Calculated properties

## monoclinic SrBi2Mo4O16 in C2/c
r²SCAN+rVV10 results
total magnetic moment per formula unit: 0.00 μB

## Fe2PtPdNi4 in P4/mmm
DFT (LDA) results
remark: another spin order may be lower
total magnetic moment per formula unit: 9.10 μB

## tetragonal KMgAlP2 in I-4m2
LAK results
total magnetic moment per formula unit: 0.00 μB

## trigonal BaSe3S4 in P3
r²SCAN+rVV10 results
total magnetic moment per formula unit: 0.00 μB